First-principles data

Im-3m K(111) on R-3m Bi2Se3(0001) by r2SCAN+rVV10 (remark: this method failed a lab check: work of separation) -> interfacial work of separation 0.893 J/m²
LaNi2(111) grown on Ti(0001) by r2SCAN+rVV10 -> interfacial work of separation 3.04 J/m², shortest film–substrate distance 2.63 Å, Φ(LaNi2) − Φ(Ti) -1.28 eV
TiSi(110) grown on monoclinic MoO2(10-1) by r2SCAN+rVV10 -> interfacial work of separation 2.17 J/m², shortest film–substrate distance 1.71 Å, Φ(TiSi) − Φ(MoO2) -0.73 eV
Pt(111) on In2O3(11−20) (corundum structure) by r2SCAN+rVV10 (remark: this method failed a lab check: a work of adhesion's change between two substrates) -> interfacial work of separation 1.63 J/m², adhesion work (no more than twice the surface energy of the metal) 1.63 J/m², contact angle 103 °
P4/nmm BiOBr(001) on F-43m VFeSb(110) by r2SCAN+rVV10 -> interfacial work of separation 0.58 J/m², shortest film–substrate distance 2.53 Å, dipole potential step across the interface 0.31 eV
rhombohedral Ga2O3(0001) grown on Bi2GeTe4(0001) by r2SCAN+rVV10 -> interfacial work of separation 0.40 J/m², shortest film–substrate distance 2.77 Å, dipole potential step across the interface 0.63 eV
InSe(0001) (P63/mmc) grown on CaGeN2(110) by r2SCAN+rVV10 -> interfacial work of separation 0.357 J/m², shortest film–substrate distance 3.07 Å, dipole potential step across the interface 0.237 eV
NiAs(10-10) grown on NbAs2(20-1) by r2SCAN+rVV10 -> interfacial work of separation 1.28 J/m², shortest film–substrate distance 2.43 Å, Φ(NiAs) − Φ(NbAs2) -0.0635 eV
KF(100) grown on Sb2S3(100) by r2SCAN+rVV10 -> interfacial work of separation 0.189 J/m², shortest film–substrate distance 3.15 Å, dipole potential step across the interface -0.533 eV
Sr(10-10) grown on LaSe(100) by r2SCAN+rVV10 -> interfacial work of separation 0.730 J/m², shortest film–substrate distance 3.04 Å, Φ(Sr) − Φ(LaSe) 0.332 eV
TaC(100) grown on orthorhombic BaTiO3(100) by r2SCAN+rVV10 (remark: this method failed a lab check: work of separation) -> interfacial work of separation 1.49 J/m²
interface between Ir(001) and ZnO(11−20) by r2SCAN+rVV10 (remark: this method failed a lab check: a work of adhesion's change between two substrates) -> interfacial work of separation 1.94 J/m², adhesion work (no more than twice the surface energy of the metal) 1.94 J/m², contact angle 117 °
NbTe4(100) grown on bcc W(110) by r2SCAN+rVV10 -> interfacial work of separation 1.94 J/m², shortest film–substrate distance 2.68 Å, Φ(NbTe4) − Φ(W) -0.101 eV
Nb3Si2(100) grown on V2GaC(0001) by r2SCAN+rVV10 -> interfacial work of separation 4.38 J/m², shortest film–substrate distance 2.34 Å, Φ(Nb3Si2) − Φ(V2GaC) -1.43 eV
ZnGa2O4(110) grown on GaSb(110) by r2SCAN+rVV10 -> interfacial work of separation 1.08 J/m², shortest film–substrate distance 1.93 Å, dipole potential step across the interface 0.24 eV
PdCoO2(0001) grown on SnO2(101) by r2SCAN+rVV10 (remark: this method failed a lab check: work of separation) -> interfacial work of separation 3.23 J/m²
ScRh3(111) grown on HfS2(0001) by r2SCAN+rVV10 (remark: this method failed a lab check: work of separation) -> interfacial work of separation 1.58 J/m²
RuS2(100) grown on SiGe(110) by r2SCAN+rVV10 -> interfacial work of separation 1.89 J/m², shortest film–substrate distance 2.19 Å, dipole potential step across the interface -0.348 eV
Rb2PtCl6(100) grown on hexagonal CdSe(10-10) by r2SCAN+rVV10 -> interfacial work of separation 0.24 J/m², shortest film–substrate distance 2.72 Å, dipole potential step across the interface -0.94 eV
NaCl(110) grown on perovskite CaSnO3(100), lattice match 2 by r2SCAN+rVV10 -> interfacial work of separation 0.970 J/m², shortest film–substrate distance 2.14 Å, dipole potential step across the interface -1.53 eV
Ti2GaN(10-11) grown on Ta4AlC3(0001) by r2SCAN+rVV10 -> interfacial work of separation 4.06 J/m², shortest film–substrate distance 2.24 Å, Φ(Ti2GaN) − Φ(Ta4AlC3) -0.942 eV
Sn(110) grown on NiB(111), lattice match 3 by r2SCAN+rVV10 -> interfacial work of separation 1.72 J/m², shortest film–substrate distance 2.41 Å, Φ(Sn) − Φ(NiB) -0.787 eV
P-3m1 Sb2Te(0001) on Pnma Sr3GeO(010) by r2SCAN+rVV10 (remark: this method failed a lab check: work of separation) -> interfacial work of separation 1.00 J/m²
Li(110) on CoSi2(111) (fluorite structure) by r2SCAN+rVV10 (remark: this method failed its lab check) -> interfacial work of separation 2.56 J/m², adhesion work (no more than twice the surface energy of the metal) 1.10 J/m², contact angle 0 °
NaCl(100) grown on AgGaSe2(110) by r2SCAN+rVV10 -> interfacial work of separation 0.182 J/m², shortest film–substrate distance 2.32 Å, dipole potential step across the interface -0.686 eV
Bi2Se3(0001) grown on SrZn2As2(0001) by r2SCAN+rVV10 -> interfacial work of separation 0.536 J/m², shortest film–substrate distance 2.62 Å, dipole potential step across the interface 0.0727 eV
LaB6(111) grown on Ir(111) by r2SCAN+rVV10 -> interfacial work of separation 3.45 J/m², shortest film–substrate distance 2.07 Å, Φ(LaB6) − Φ(Ir) -1.63 eV
Zr2N2S(0001) grown on NbBO4(100) by r2SCAN+rVV10 -> interfacial work of separation 0.947 J/m², shortest film–substrate distance 2.03 Å, dipole potential step across the interface -0.739 eV
InGaSb2(100) [zincblende (110)] grown on ScNiBi(110) by r2SCAN+rVV10 -> interfacial work of separation 1.86 J/m², shortest film–substrate distance 2.52 Å, dipole potential step across the interface 0.16 eV
Im-3m Mo(100) on Pm-3m LaPd3(100) by r2SCAN+rVV10 -> interfacial work of separation 4.03 J/m², shortest film–substrate distance 2.59 Å, Φ(Mo) − Φ(LaPd3) -0.643 eV
interface between Nb(110) and Nb2C(01−12) by r2SCAN+rVV10 -> interfacial work of separation 3.90 J/m², adhesion work (no more than twice the surface energy of the metal) 3.90 J/m², contact angle 55 °, interfacial distance 1.93 Å
tetragonal ZrO2(100) grown on Cs2O(0001), lattice match 2 by r2SCAN+rVV10 -> interfacial work of separation 1.18 J/m², shortest film–substrate distance 1.99 Å, dipole potential step across the interface 4.16 eV